r2SCAN, from the Fermi surface run on PuNi3-type ThFe₃ finished: average plasma frequency ωp = 2.92 eV
r2SCAN, from the Fermi surface run on Na₁₃Sn₃Se₂ (space group I4/mmm) finished: average plasma frequency ωp = 3.56 eV
r2SCAN, from the Fermi surface run on Fe₂IrPt (space group I4/mmm) finished: average plasma frequency ωp = 4.72 eV
r2SCAN+rVV10, from the Fermi surface run on La₂Al₂I (space group P6̄m2) finished: average plasma frequency ωp = 2.89 eV
r2SCAN, from the Fermi surface run on VFeCo (space group I4mm) finished: average plasma frequency ωp = 4.69 eV
r2SCAN, from the Fermi surface run on Nb₃Bi (space group Pm3̄n) finished: average plasma frequency ωp = 2.10 eV
r2SCAN, from the Fermi surface run on YNi2Si2 (space group I4/mmm) finished: average plasma frequency ωp = 5.07 eV
r2SCAN, from the Fermi surface run on Ta2NbS6 (space group P-31m) finished: average plasma frequency ωp = 4.44 eV
r2SCAN+rVV10, from the Fermi surface run on Ba₃RhN₃ (space group P6₃/m) finished: average plasma frequency ωp = 1.86 eV
r2SCAN, from the Fermi surface run on Cs6TlPb8 (space group R-3) finished: average plasma frequency ωp = 2.08 eV
r2SCAN+rVV10, from the Fermi surface run on TlMo₂TcTe₃ (space group P2₁/m) finished: average plasma frequency ωp = 2.00 eV
r2SCAN, from the Fermi surface run on SrAcPt₂P₂ (space group P2₁) finished: average plasma frequency ωp = 2.49 eV
r2SCAN, from the Fermi surface run on Hf₃TcCl₂ (space group P4mm) finished: average plasma frequency ωp = 2.59 eV
r2SCAN+rVV10, from the Fermi surface run on Zr₆P₂O (space group C2/m) finished: average plasma frequency ωp = 2.83 eV
r2SCAN, from the Fermi surface run on Ta₂V₃Ga (space group Cmcm) finished: average plasma frequency ωp = 2.75 eV
r2SCAN, from the Fermi surface run on Fe₂PdCu (space group I4/mmm) finished: average plasma frequency ωp = 6.84 eV
r2SCAN+rVV10, from the Fermi surface run on HfTaHg₅Te (space group P4/nmm) finished: average plasma frequency ωp = 3.18 eV
r2SCAN+rVV10, from the Fermi surface run on ThP₂ (space group Pnma) finished: average plasma frequency ωp = 1.08 eV
r2SCAN+rVV10, from the Fermi surface run on PdPtAs₄ (space group P2₁/c) finished: average plasma frequency ωp = 0.93 eV